{"compound": "orthorhombic cadmium zinc sulfide (CdZnS₂)", "space_group": "Pna2₁", "system": "(010) surface, slab thickness = 11.9 Å", "method": "PET-OMAD-S+D3(BJ) (machine-learned potential)", "γ_surf [J m⁻²]": 0.68}
{"compound": "Pb4Zr3TiO12", "space_group": "Pm", "system": "(010) surface", "method": "r²SCAN", "γ_surf [J m⁻²]": 1.24}
{"compound": "CsH2PO2", "space_group": "Pnma", "system": "(001) surface", "method": "r²SCAN", "γ_surf [J m⁻²]": 0.11}
{"compound": "orthorhombic gadolinium silver titanium oxide (GdAgTi₂O₆)", "space_group": "Pmc2₁", "system": "(010) surface", "method": "r²SCAN", "γ_surf [J m⁻²]": 1.15}
{"compound": "tetragonal Cu-Pb-Sn compound CuPb₂Sn", "space_group": "I4/mcm", "system": "(001) surface", "method": "r²SCAN", "γ_surf [J m⁻²]": 0.24}
{"compound": "tetragonal Be₄SiAs₂Se₃", "space_group": "I4̄m2", "system": "(118) surface", "method": "r²SCAN", "γ_surf [J m⁻²]": 0.82}
{"compound": "triclinic CaAs₂P", "space_group": "P1̄", "system": "(11̄0) surface", "method": "r²SCAN", "γ_surf [J m⁻²]": 0.57}
{"compound": "tetragonal InTlTe₂", "space_group": "I4/mcm", "system": "(321) surface", "method": "r2SCAN+rVV10", "γ_surf [J m⁻²]": 0.38}
{"compound": "trigonal Ga₄Zr₈CN₃", "space_group": "P3̄m1", "system": "(0001) surface", "method": "r²SCAN", "γ_surf [J m⁻²]": 2.08}
{"compound": "Co5Pt2", "space_group": "C2/m", "system": "(001) surface, 11.4 Å film", "method": "GGA-PBEsol", "γ_surf [J m⁻²]": 2.54}
{"compound": "hexagonal scandium silicide (Sc₅Si₃)", "space_group": "P6₃/mcm", "system": "(101̄1) surface, terminated by half a plane of Sc, with Si, Sc, ScSi, Sc, Si and 2 Sc beneath", "method": "r²SCAN", "γ_surf [J m⁻²]": 1.66}
{"compound": "trigonal Sm-Mg-Al compound Sm₃Mg₂Al", "space_group": "P3̄m1", "system": "(213̄2) surface", "method": "r²SCAN", "γ_surf [J m⁻²]": 1.11}
{"compound": "monoclinic osmium gallium silicide (Os₂Ga₅Si)", "space_group": "C2/m", "system": "(021) surface", "method": "r²SCAN", "γ_surf [J m⁻²]": 1.14}
{"compound": "hexagonal Hf-Au-Al compound HfAu₂Al", "space_group": "P6₃/mmc", "system": "(101̄0) surface, slab thickness = 7.6 Å", "method": "WC", "remark": "doubtful: it includes the strain energy of another functional's geometry", "γ_surf [J m⁻²]": 1.89}
{"compound": "rhombohedral InAsTe₃", "space_group": "R3m", "system": "(011̄5) surface", "method": "r2SCAN+rVV10", "γ_surf [J m⁻²]": 0.29}
{"compound": "orthorhombic thallium silver telluride (TlAgTe)", "space_group": "Pnma", "system": "(100) surface", "method": "r²SCAN", "remark": "perhaps lowered by a distortion", "γ_surf [J m⁻²]": 0.32}
{"compound": "monoclinic C₈H₄ClN₂OTl", "space_group": "P2₁/c", "system": "(011) surface, terminated by N (out of ON), with half a plane of C, TlCl, O, O (out of ON) and C beneath", "method": "r2SCAN+rVV10", "γ_surf [J m⁻²]": 0.33}
{"compound": "orthorhombic platinum copper boride (Pt₂CuB)", "space_group": "Pnma", "system": "(001) surface", "method": "r²SCAN", "γ_surf [J m⁻²]": 1.54}
{"compound": "tetragonal La₂BaSe₂F₄", "space_group": "I4/mmm", "system": "(103) surface", "method": "r²SCAN", "γ_surf [J m⁻²]": 0.58}
{"compound": "rhombohedral aluminum vanadium oxide (AlVO₃)", "space_group": "R3̄", "system": "(0001) surface", "method": "r²SCAN", "γ_surf [J m⁻²]": 1.87}
{"compound": "monoclinic Bi₂AsS₂", "space_group": "C2/m", "system": "(100) surface, Bi-terminated, with S and As beneath", "method": "r2SCAN+rVV10", "γ_surf [J m⁻²]": 0.64}
{"compound": "W2Co", "space_group": "P42/mnm", "system": "(111) surface", "method": "r²SCAN", "γ_surf [J m⁻²]": 3.28}
{"compound": "tetragonal barium strontium fluoride (Ba₃SrF₈)", "space_group": "I4/mmm", "system": "(102) surface, Ba₃SrF₈-terminated, with Ba₃SrF₈ beneath", "method": "r²SCAN", "γ_surf [J m⁻²]": 0.52}
{"compound": "BaLaAgSe3", "space_group": "Cmcm", "system": "(130) surface, ending in Ag over BaSe", "method": "r2SCAN+rVV10", "γ_surf [J m⁻²]": 0.58}